DFT results

DFT-r2SCAN gives CdIn5Ga4 (P4/mmm) a calculated band gap Eg of 0.00 eV. DFT-r2SCAN gives Ce2In (P63/mmc) a volume of 30.4 Å3/atom. DFT-r2SCAN predicts that La4Pd12Si (Im-3m) has a volume of 18.5 Å3/atom. DFT-r2SCAN gives Sr2Zn3InGa4 (P-4m2) a number of 4s electrons per gallium atom in filled states of 1.4, a mean energy of the filled gallium 4s states measured from the Fermi level of -6.17 eV, a number of 4p electrons per gallium atom in filled states of 2.9 and a mean energy of the filled gallium 4p states measured from the Fermi level of -2.53 eV. DFT (LDA) predicts that Ti2NiAg (Fm-3m) (on the lattice of Sc2NiAg) has a calculated band gap Eg of 0.00 eV. r2SCAN+rVV10 gives TiSnS4 (C2/m) a reflectance trough wavelength of 450 nm and a dip reflectivity R_dip of 26 %. DFT-r2SCAN predicts that SrNi2P2 (I4/mmm) has a ΔHf of -0.87 eV per atom. r2SCAN + SOC predicts that positive charge carriers (holes) in Sr2MgBiSb (Cmc21) (remark: The undoped crystal's own electrons and holes change the coefficient by 10 μV/K or more up to 10¹⁸ per cm³ at 900 K, and the second set's often at heavier doping and lower temperature too. Those values hang on the gap, and on giving electrons and holes the same relaxation time. r2SCAN usually makes a gap too narrow. HSE06 gives these bands a gap of 0.88 eV) has a S (600 K, doping 1e+18 cm⁻³) of 558 μV K⁻¹, a S (600 K, doping 1e+19 cm⁻³) of 363 μV K⁻¹, a S (600 K, doping 1e+20 cm⁻³) of 180 μV K⁻¹ and a S (600 K, doping 1e+21 cm⁻³) of 44 μV K⁻¹. DFT-r2SCAN gives a (01-12)-oriented surface of CoAl(BO3)2 (R-3) (no spin) a γ_surf of 1.80 J/m2. r2SCAN+rVV10 shifted to the HSE06 gap predicts that C10H16Cl2N4O8 (P-1) has a lowest photon energy with direct absorption coefficient α_dir ≥ 1 μm⁻¹ of 6.06 eV, a calculated E_onset − Eg of 0.06 eV, a lowest photon energy with direct absorption coefficient α_dir ≥ 10 μm⁻¹ of 6.06 eV, a linear absorption coefficient (direct transitions, 589 nm) of 0.00 per μm and a photovoltaic efficiency limit of a 0.5 μm film from direct optical transitions of 0.0 %. DFT-r2SCAN gives ZrCo2Pt (P4/mmm) a modulus of the cobalt nuclear quadrupole coupling e²Qq/h of 47.5 MHz and a max. NQR freq. (Co) of 10.1 MHz. DFT-r2SCAN gives Ca2Ni4InSi3 (P-4m2) a ΔHf of -0.51 eV per atom. r2SCAN+rVV10 gives C14H18Cl3NO2S (P21) a formation energy relative to the convex hull of 235 meV atom⁻¹, a cohesion energy of 4.48 eV per atom and a volumetric mass density of 1.51 g/cc. DFT-PBEsol gives Ca_Er in ErPd2Si2 (I4/mmm) (1 in 5) a cell parameter a of 4.114 angstrom, a c lattice constant of 9.881 angstrom, an average distance from the dopant site to its 16 nearest neighbors of 3.180 angstrom and a per-atom volume change ΔV/V0 of 0.513 %. Measurements on NpPd3 (Pm-3m) find an ordered moment of 2 μB (AuCu3 type, for Np, neutron diffraction or Mössbauer). DFT-PBEsol gives NpPd3 (Pm-3m) a D(E) averaged from about 0.4 eV below to about 0.4 eV above EF of 1.867 states/eV per atom and a highest spin magnetic moment among all atomic sites of 3.170 Bohr magnetons. r2SCAN with the gap of HSE06, with independent particles gives MnAl2Si (P21/c) an optical constant k of the film at 365 nm of 2.03 and a 365 nm refractive index (RI) of the film of 4.35. r2SCAN+rVV10 predicts that Rb3Y2ZrS6 (C2/m) has a density of states at the Fermi energy of 0.39 per eV per atom. r2SCAN+rVV10 gives aminophenazone (Cc) a hydrostatic pressure coefficient of the energy gap of -113 meV/GPa, a calculated volumetric deformation potential of the energy gap of 1.34 eV, a calculated direct-gap volume deformation potential aV of 1.22 eV and a B of 11.8 GPa. DFT-r2SCAN gives La2YMg3Ir2Pt (Amm2) a N_5d(EF) of La in states/(eV·La atom) of 0.77, a N_4f(EF) of La in states/(eV·La atom) of 0.083, a N_4d(EF) of Y in states/(eV·Y atom) of 0.70, a N_5d(EF) of Ir in states/(eV·Ir atom) of 0.27 and a N_5d(EF) of Pt in states/(eV·Pt atom) of 0.11. DFT-PBEsol gives Na2CdSiSe4 (I-4) a lowest zone-centre optic mode frequency (negative when imaginary) of 38.04 1/cm, a ⟨ε∞⟩ of 5.194, a directionally averaged long-wavelength refractive index of 2.279 and a refractive index difference ne − no of 0.011. DFT-r2SCAN predicts that Mn2PdPt9 (P4/mmm) has a net spin moment of 0.00 μB per atom. DFT-r2SCAN predicts that Sc6C2SeS3 (C2/m) (remark: metallic, and in good metals electrons carry most of the heat) has a K/μ of 1.39, a compressional wave velocity of 7.48 km/s, a vt of 4.53 km/s, an average sound velocity of 5.01 km/s, a θ_Debye of 585 K and a κph,min of 1.4 W/(m K). HSE06+D3 gives thallium(I) telluride (P-3m1) a net spin moment of 0.00 μB per atom. r2SCAN+U gives FeSbO2F2 (C2/c) a K/μ of 1.34, a compressional wave velocity of 5.20 km/s, a vt of 3.18 km/s, an average sound velocity of 3.51 km/s, a θ_Debye of 441 K and a κph,min of 1.1 W/(m K).